Simulation summary

Task: estimate the r2SCAN meta-GGA result for Pd2Pt5In (Pbam).
Answer: unit cell volume 249.9 Å³, number of atoms in the cell 16 and volume per atom 15.62 Å³

Q: What does DFT (PBE) give for cubic gold diantimonide (AuSb$_2$) (Fm$\bar{3}$m)?
A: The cell volume (Z = 4) is 330.8 Å³ and the volume per atom is 27.57 Å³.

Q: What does vdW-DF3-opt2 give for MgGa2 (P6/mmm)?
A: The unit cell volume (3 atoms) is 55.49 Å³.

Task: estimate the r²SCAN+rVV10 result for triclinic Pt$_4$Br$_5$F$_{11}$ (P1).
Answer: volume of the conventional unit cell 345.8 Å³ and number of atoms in the cell 20

Task: estimate the r²SCAN+rVV10 result for B4O5Cl2 (C2).
Answer: cell volume 374.0 Å³ and number of formula units Z 2

Task: estimate the DFT (PBEsol) result for monoclinic BeCd$_4$Se$_2$Te$_3$ (Cm).
Answer: unit cell volume (Z = 2) 575.5 Å³ and volume per atom 28.77 Å³

Task: estimate the r²SCAN+rVV10 result for orthorhombic K$_2$Li$_2$Ba$_4$Ag$_4$Po$_3$Te$_9$ (Pmm2).
Answer: cell volume V (Z = 1) 750.2 Å³

Q: What does r²SCAN+U give for FeSnO2F2 (I4_1md)?
A: The unit cell volume is 293.8 Å³ and the number of formula units Z is 4.

Q: What does PET-OMAD-S (machine-learned potential) give for Cs2KRbSe6 (Cm)?
A: The unit cell volume is 665.4 Å³, the number of formula units Z is 2 and the volume per atom is 33.27 Å³.

Task: estimate the DFT (PBEsol) result for Sr2NiGe (R3m).
Answer: volume of the conventional unit cell (hexagonal axes) 365.4 Å³ and number of atoms in the cell 12

Task: estimate the DFT (PBEsol) result for Ta2W6NbCo (Amm2).
Answer: volume of the conventional unit cell 314.7 Å³, number of formula units Z 2 and volume per atom 15.74 Å³

Task: estimate the DFT (PBEsol) result for monoclinic Ag$_2$BiAsO$_6$ (C2).
Answer: conventional cell volume (20 atoms) 271.7 Å³ and volume per atom 13.58 Å³

Task: estimate the PET-OMAD-S (machine-learned potential) result for rhombohedral Pt$_2$PdIn$_4$ (R$\bar{3}$m).
Answer: volume of the conventional unit cell (hexagonal axes) 436.8 Å³ and number of formula units Z 3

Task: estimate the HSEsol result for ScAlO3 perovskite (Pnma).
Answer: conventional cell volume (20 atoms) 181.4 Å³

Q: What does r²SCAN+D4 give for CsCl-type cobalt aluminide?
A: The cell volume V is 22.52 Å³ and the number of atoms in the cell is 2.

Task: estimate the r2SCAN meta-GGA result for monoclinic Ce$_2$Cr$_4$Al$_3$C$_3$ (C2/m).
Answer: unit cell volume 343.4 Å³, number of atoms in the cell 24 and volume per atom 14.31 Å³

Task: estimate the r²SCAN+rVV10 result for orthorhombic Mn$_5$CP$_2$ (Pbam).
Answer: cell volume V (Z = 2) 179.0 Å³

Q: What does r2SCAN meta-GGA give for orthorhombic ZrRhCu (Cmcm)?
A: The unit cell volume (Z = 4) is 193.2 Å³.

Q: What does GFN1-xTB (tight binding) give for wurtzite InN (P63mc)?
A: The conventional cell volume (Z = 2) is 69.65 Å³.

Q: What does DFT (PBE) give for KNbSe2 (P63/mmc)?
A: The unit cell volume (Z = 2) is 186.1 Å³.

Task: estimate the r²SCAN+rVV10 result for monoclinic Cu$_2$SnPS$_4$F (C2).
Answer: cell volume V (36 atoms) 672.5 Å³

Q: What does PET-OMat-S (machine-learned potential) give for MgZnO2 (P-6m2)?
A: The unit-cell volume is 46.44 Å³, the number of formula units Z is 1 and the volume per atom is 11.61 Å³.

Task: estimate the r2SCAN meta-GGA result for trigonal LiCaYF$_6$ (P3).
Answer: volume of the unit cell 102.5 Å³, number of formula units Z 1 and volume per atom 11.39 Å³

Task: estimate the r²SCAN+D3(BJ) result for monoclinic CBr$_2$OS (P2$_1$/c).
Answer: volume of the conventional unit cell 480.1 Å³ and number of formula units Z 4